Task: estimate the r2SCAN meta-GGA result for LaAu₂Ge₂ (lanthanum gold germanide) [No. 129] (remark: metallic, and in good metals electrons carry most of the heat).
Answer: Pugh's ductility index (B/G) 3.43, longitudinal wave velocity 3.65 km/s, shear sound velocity 1.67 km/s, average acoustic velocity 1.88 km/s, Debye temp. 203 K and lower limit of lattice thermal conductivity 0.51 W/(m·K)